compound  symmetry  system  functional  remark  highest-frequency Γ mode without LO–TO splitting [cm^-1]
copper(I) tetracyanoborate (CuBC4N4)  #215  biaxial ε∥ = -2.4%, (111) plane  N12  without LO-TO splitting  2375
InGaAlBN4  I-4  -  PBEsol  without LO-TO splitting  753
HgCd2S2Se  #119  -  PET-OMAD-S (machine-learned potential)  without LO-TO splitting  270
Pb5CdSe3Te3  P3m1  -  PBEsol  without LO-TO splitting  139
Au3Li  #221  cell parameters taken from Au3Cu  MACE-MPA-0 (machine-learned potential)  without LO-TO splitting  264
GaAl2N3  P4/nmm  at 5 GPa  r²SCAN  without LO-TO splitting  846
AuAgBiSe3  #11  -  PET-OMAD-S (machine-learned potential)  without LO-TO splitting  206
GaTeCl  #58  -  r²SCAN+rVV10  without LO-TO splitting  369
CdGeBr6  #148  cell parameters taken from CdSiBr6  PBEsol  without LO-TO splitting  208
CaV(CO3)2  #148  -  r²SCAN+U  without LO-TO splitting  1447
full-Heusler Co2FeSi  -  -  HSE06  without LO-TO splitting  323
CsNO3  R3m  -  SevenNet-0 (machine-learned potential)  without LO-TO splitting  1334
TiNbCr4  F-43m  -  r²SCAN  without LO-TO splitting  417
Hg8S6TeSe  Pm  -  MACE-MPA-0 (machine-learned potential)  without LO-TO splitting  243
La2RuRhGe2  #115  -  PBEsol  without LO-TO splitting  242
Ga3AlBP5  #160  under uniaxial strain of -2.25% in the [11-20] direction, other dimensions fixed  PBEsol  without LO-TO splitting  709
Ti7In  #225  -  PET-MAD-S 1.6 (machine-learned potential)  without LO-TO splitting  235
double perovskite NaLa2TaO6  -  +1.5% shear deformation between [010] and [100]  CHGNet 0.3.0 (machine-learned potential)  without LO-TO splitting  649
ordered Cd0.5Mg0.5S0.75Se0.25  #38  -  PET-MAD-S 1.6 (machine-learned potential)  without LO-TO splitting  338
orthorhombic beryllium silicon nitride  -  biaxial ε∥ = -0.8%, (001) plane  r²SCAN  without LO-TO splitting  967
Ag3Hf2F14  #2  -  r²SCAN  without LO-TO splitting  622
CdSn3S4  P4/mmm  on the lattice of CdSn3Se4  r²SCAN  without LO-TO splitting  232
SrIrF6  #148  -  r²SCAN  doubtful: it relaxed to a cell whose proportions differ from the given one's by over 8%; without LO-TO splitting  622
MgPt2In  #139  biaxial ε∥ = +3%, (001) plane  PBEsol  without LO-TO splitting  274